CsSnSe3 (#2) / r2SCAN+rVV10 / total magnetic moment per formula unit: 0.00 μB
LaCrSn4 (#51) / DFT-PBE / total magnetic moment per formula unit: 0.00 μB
NaBi(CO3)2 (#111) / DFT-r2SCAN / total magnetic moment per formula unit: 0.00 μB
NdPt3B (#99) / DFT-r2SCAN (remark: 4f moments left out) / total magnetic moment per formula unit: 0.00 μB
NaLiBe2N2 (#41) / DFT-r2SCAN / total magnetic moment per formula unit: 0.00 μB
Au4MnS4 (#121) / DFT-PBEsol (remark: another spin order may be lower) / total magnetic moment per formula unit: 3.01 μB
dibarium ferrite (Ba2Fe2O5) (#11) / r2SCAN+U / total magnetic moment per formula unit: 0.00 μB
Zr4C3S (#194) / DFT-PBE / total magnetic moment per formula unit: 0.00 μB
stannic sulfide (SnS2) (#59) / HSE06+D3 / total magnetic moment per formula unit: 0.00 μB
Ba2SrNi2O6 (I4/mmm) / DFT-r2SCAN (remark: another spin order may be lower) / total magnetic moment per formula unit: 2.00 μB
D03 Fe3Ga / DFT-PBE / total magnetic moment per formula unit: 6.44 μB
colquiriite-type LiCaNiF6 / DFT-r2SCAN (remark: other calculations of this phase find no net moment) / total magnetic moment per formula unit: 3.00 μB
iron monoxide (FeO) (#15) / DFT-HSE06 / total magnetic moment per formula unit: 0.00 μB
YMnPd (Imma) / DFT-r2SCAN / total magnetic moment per formula unit: 0.00 μB
MoAu5 (#65) / BLYP (remark: not the ground state) / total magnetic moment per formula unit: 2.08 μB
BaCrSe3 (#4) / DFT-r2SCAN (remark: the magnetic order is undecided) / total magnetic moment per formula unit: 3.0 μB